Calculated properties

Calculations on the hexagonal NbSe<sub>2</sub>(0001)/cuprite Cu<sub>2</sub>O(111) interface with r²SCAN+rVV10 (remark: this method failed a lab check: work of separation) yield an ideal work of separation (W<sub>sep</sub>) of 0.801 J/m^2.

Calculations on the rhombohedral Bi<sub>4</sub>Te<sub>3</sub>(10-11)/cubic AgBr(100) interface with r²SCAN+rVV10 yield an ideal work of separation (W<sub>sep</sub>) of 0.393 J/m^2, a minimum atom–atom distance between film and substrate of 2.74 Å and an interfacial dipole of -0.709 eV.

With r²SCAN+rVV10, we obtain for the MAX-phase Zr<sub>2</sub>InN(0001)/tetragonal ScVO<sub>4</sub>(101) interface (remark: this method failed a lab check: work of separation) an ideal work of separation (W<sub>sep</sub>) of 4.43 J/m^2.

With r²SCAN+rVV10, we obtain for Fm-3m PbF2(110) on Fm-3m Rb2Se(110), fit 2 an ideal work of separation (W<sub>sep</sub>) of 0.707 J/m^2, a minimum atom–atom distance between film and substrate of 2.75 Å and an interfacial dipole of 0.808 eV.

Calculations on the tetragonal BaTiO<sub>3</sub>(110)/cubic ZnSe(110) interface with r²SCAN+rVV10 yield an ideal work of separation (W<sub>sep</sub>) of 1.05 J/m^2, a minimum atom–atom distance between film and substrate of 2.01 Å and an interfacial dipole of -1.88 eV.

Calculations on the α-Th(111)/cubic TiC(100) interface with r²SCAN+rVV10 yield an ideal work of separation (W<sub>sep</sub>) of 2.78 J/m^2, a minimum atom–atom distance between film and substrate of 2.50 Å and a contact potential V<sub>c</sub> of -1.04 eV.

With r²SCAN+rVV10, we obtain for the rhombohedral Sb<sub>2</sub>Te<sub>3</sub>(0001)/rhombohedral GeTe(11-20) interface an ideal work of separation (W<sub>sep</sub>) of 0.31 J/m^2, a minimum atom–atom distance between film and substrate of 3.36 Å and an interfacial dipole of -0.07 eV.

With r²SCAN+rVV10, we obtain for the tetragonal ZrSiSe(001)/tetragonal PbTiO<sub>3</sub>(100) interface (remark: this method failed a lab check: work of separation) an ideal work of separation (W<sub>sep</sub>) of 0.409 J/m^2.

Calculations on the monoclinic MoO<sub>2</sub>(010)/tetragonal MgF<sub>2</sub>(101) interface with r²SCAN+rVV10 (remark: this method failed a lab check: work of separation) yield an ideal work of separation (W<sub>sep</sub>) of 1.81 J/m^2.

Calculations on a Bi(0001)/Ti-terminated 312 MAX-type Ti<sub>3</sub>AlC<sub>2</sub>(0001) stack with r²SCAN+rVV10 yield a separation work of 1.84 J/m^2, a W<sub>adh</sub> (upper limit 2 × metal surface energy) of 0.62 J/m^2, a θ<sub>c</sub> of 0 ° and an equilibrium interface separation d<sub>eq</sub> of 2.45 Å.

Calculations on Pnma TiB(001) on P-6m2 WC(10-10) with r²SCAN+rVV10 yield an ideal work of separation (W<sub>sep</sub>) of 4.87 J/m^2, a minimum atom–atom distance between film and substrate of 1.59 Å and a contact potential V<sub>c</sub> of -1.89 eV.

With r²SCAN+rVV10, we obtain for the B3 BeTe(100)/tetragonal Ba<sub>2</sub>OTe(001) interface an ideal work of separation (W<sub>sep</sub>) of 0.543 J/m^2, a minimum atom–atom distance between film and substrate of 2.48 Å and an interfacial dipole of 2.46 eV.

With r²SCAN+rVV10, we obtain for the hexagonal MoP(10-10)/trigonal IrGe<sub>4</sub>(10-11) interface an ideal work of separation (W<sub>sep</sub>) of 2.15 J/m^2, a minimum atom–atom distance between film and substrate of 2.36 Å and a contact potential V<sub>c</sub> of 0.72 eV.

With r²SCAN+rVV10, we obtain for the hexagonal MoP(10-11)/bct In(101) interface an ideal work of separation (W<sub>sep</sub>) of 2.33 J/m^2, a minimum atom–atom distance between film and substrate of 2.77 Å and a contact potential V<sub>c</sub> of 0.28 eV.

Calculations on C2/c Y2GeO5(10-1) on P-4m2 HgCdTe2(001) [zincblende (100)] with r²SCAN+rVV10 yield an ideal work of separation (W<sub>sep</sub>) of 0.48 J/m^2, a minimum atom–atom distance between film and substrate of 2.48 Å and an interfacial dipole of -0.10 eV.

Calculations on the NiAs-type RhTe(10-10)/cubic TiPtGe(110) interface with r²SCAN+rVV10 (remark: this method failed a lab check: work of separation) yield an ideal work of separation (W<sub>sep</sub>) of 2.31 J/m^2.

With r²SCAN+rVV10, we obtain for the cubic HoTl(110)/tetragonal Ba<sub>2</sub>OTe(001) interface (remark: this method failed a lab check: work of separation) an ideal work of separation (W<sub>sep</sub>) of 0.65 J/m^2.

Calculations on the antifluorite Na<sub>2</sub>Te(111)/rhombohedral CaSnF<sub>6</sub>(01-12) interface with r²SCAN+rVV10 yield an ideal work of separation (W<sub>sep</sub>) of 0.27 J/m^2, a minimum atom–atom distance between film and substrate of 2.16 Å and an interfacial dipole of -0.17 eV.

With r²SCAN+rVV10, we obtain for the face-centered cubic Ag(111)/hexagonal Hf(0001) interface an ideal work of separation (W<sub>sep</sub>) of 3.03 J/m^2, a minimum atom–atom distance between film and substrate of 2.74 Å and a contact potential V<sub>c</sub> of -0.0240 eV.

Calculations on the rhombohedral Bi<sub>2</sub>Te<sub>3</sub>(0001)/SiC(110) (F-43m) interface with r²SCAN+rVV10 yield an ideal work of separation (W<sub>sep</sub>) of 0.519 J/m^2, a minimum atom–atom distance between film and substrate of 2.17 Å and an interfacial dipole of -0.747 eV.

Calculations on Pca21 HfO2(110) on Amm2 BaTiO3(010) with r²SCAN+rVV10 yield an ideal work of separation (W<sub>sep</sub>) of 1.83 J/m^2, a minimum atom–atom distance between film and substrate of 1.95 Å and an interfacial dipole of -0.57 eV.

With r²SCAN+rVV10, we obtain for TiAl(101) on Al-ended V2AlC(0001) (211 MAX structure) a separation work of 3.11 J/m^2, a W<sub>adh</sub> (upper limit 2 × metal surface energy) of 3.11 J/m^2, a θ<sub>c</sub> of 59 ° and an equilibrium interface separation d<sub>eq</sub> of 2.35 Å.

With r²SCAN+rVV10, we obtain for the tetragonal TiAl(101)/hexagonal SrAg<sub>5</sub>(0001) interface an ideal work of separation (W<sub>sep</sub>) of 2.55 J/m^2, a minimum atom–atom distance between film and substrate of 2.72 Å and a contact potential V<sub>c</sub> of 0.24 eV.

Calculations on the AlB2-type ThNi<sub>2</sub>(10-11)/cubic RbH(100) interface with r²SCAN+rVV10 (remark: this method failed a lab check: work of separation) yield an ideal work of separation (W<sub>sep</sub>) of 0.67 J/m^2.

With r²SCAN+rVV10, we obtain for I-42d ZnGeAs2(100) on I-42d ZnSnP2(100), fit 2 an ideal work of adhesion of 2.28 J/m^2 and a d<sub>min</sub> across the interface of 2.35 Å.

With r²SCAN+rVV10, we obtain for the monoclinic Zn<sub>2</sub>V<sub>2</sub>O<sub>7</sub>(021)/cubic AlP(110) interface an ideal work of separation (W<sub>sep</sub>) of 1.17 J/m^2, a minimum atom–atom distance between film and substrate of 1.68 Å and an interfacial dipole of 1.05 eV.

Calculations on the cubic ScPtSb(110)/hexagonal BN(0001) interface with r²SCAN+rVV10 yield an ideal work of separation (W<sub>sep</sub>) of 0.358 J/m^2, a minimum atom–atom distance between film and substrate of 3.51 Å and an interfacial dipole of 0.545 eV.

Calculations on the orthorhombic Cu<sub>3</sub>Sn(001)/cubic VN(100) interface with r²SCAN+rVV10 yield an ideal work of separation (W<sub>sep</sub>) of 1.01 J/m^2, a minimum atom–atom distance between film and substrate of 2.08 Å and a contact potential V<sub>c</sub> of 0.926 eV.

With r²SCAN+rVV10, we obtain for Re(0001) on AlN(11−20) (wurtzite structure) (remark: this method failed its lab check) a separation work of 2.29 J/m^2, a W<sub>adh</sub> (upper limit 2 × metal surface energy) of 2.29 J/m^2 and a θ<sub>c</sub> of 107 °.

Calculations on the cubic Bi<sub>2</sub>Sn<sub>2</sub>O<sub>7</sub>(110)/cubic ZnS(110) interface with r²SCAN+rVV10 yield an ideal work of separation (W<sub>sep</sub>) of 0.68 J/m^2, a minimum atom–atom distance between film and substrate of 1.98 Å and an interfacial dipole of -0.44 eV.

With r²SCAN+rVV10, we obtain for a Cu(111)/TiSi<sub>2</sub>(010) (C49 type) stack (remark: this method failed its lab check) a separation work of 3.03 J/m^2, a W<sub>adh</sub> (upper limit 2 × metal surface energy) of 3.03 J/m^2 and a θ<sub>c</sub> of 51 °.

Calculations on the hexagonal MoS<sub>2</sub>(0001)/rhombohedral Sb<sub>2</sub>TeSe<sub>2</sub>(0001) interface with r²SCAN+rVV10 yield an ideal work of separation (W<sub>sep</sub>) of 0.30 J/m^2 and a minimum atom–atom distance between film and substrate of 3.56 Å.